{"formula": "V6WMo5", "sg": "No. 71", "xc": "r2SCAN meta-GGA", "V–Mo nearest-neighbor distance [Å]": 2.64, "V–W nearest-neighbor distance [Å]": 2.65}
{"formula": "NiPdV2O8", "sg": "No. 164", "xc": "r2SCAN+U", "V–O nearest-neighbor distance [Å]": 1.58, "Pd–O nearest-neighbor distance [Å]": 1.98, "Ni–O nearest-neighbor distance [Å]": 2.08}
{"formula": "YbH2", "sg": "Fm-3m", "xc": "r2SCAN meta-GGA", "Yb–H nearest-neighbor distance [Å]": 2.26}
{"formula": "Tl3Sc3NpSe8", "sg": "No. 166", "xc": "r2SCAN+rVV10", "Sc–Se nearest-neighbor distance [Å]": 2.72, "Np–Se nearest-neighbor distance [Å]": 2.82, "Tl–Se nearest-neighbor distance [Å]": 3.27}
{"formula": "YPt2In", "sg": "Amm2", "xc": "r2SCAN meta-GGA", "closest Pt–Pt contact distance [Å]": 2.74, "Pt–In nearest-neighbor distance [Å]": 2.75, "Y–Pt nearest-neighbor distance [Å]": 2.79}
{"formula": "NaAcPdO3", "sg": "Immm", "xc": "r2SCAN meta-GGA", "Pd–O nearest-neighbor distance [Å]": 2.04, "Na–O nearest-neighbor distance [Å]": 2.33, "Ac–O nearest-neighbor distance [Å]": 2.61}
{"formula": "Y3Au2In4", "sg": "C2/m", "xc": "r2SCAN meta-GGA", "Au–In nearest-neighbor distance [Å]": 2.73, "Y–Au nearest-neighbor distance [Å]": 3.10, "Y–In nearest-neighbor distance [Å]": 3.14}
{"formula": "Zr6NiZn5", "sg": "No. 71", "xc": "r2SCAN meta-GGA", "Zr–Ni nearest-neighbor distance [Å]": 2.82, "Zr–Zn nearest-neighbor distance [Å]": 2.84}
{"formula": "VTe4O12", "sg": "No. 1", "xc": "r2SCAN meta-GGA", "V–O nearest-neighbor distance [Å]": 1.82, "Te–O nearest-neighbor distance [Å]": 1.88}
{"formula": "MnTiVSe4", "sg": "No. 8", "xc": "r2SCAN meta-GGA", "Ti–Se nearest-neighbor distance [Å]": 2.46, "V–Se nearest-neighbor distance [Å]": 2.55, "Mn–Se nearest-neighbor distance [Å]": 2.62}
{"formula": "Rb3TlAs2", "sg": "No. 72", "xc": "r2SCAN+rVV10", "Tl–As nearest-neighbor distance [Å]": 2.81, "Rb–As nearest-neighbor distance [Å]": 3.43}
{"formula": "Fe4Ni7Pd", "sg": "No. 2", "xc": "r2SCAN meta-GGA", "Fe–Ni nearest-neighbor distance [Å]": 2.40, "closest Ni–Ni contact distance [Å]": 2.46, "Ni–Pd nearest-neighbor distance [Å]": 2.52}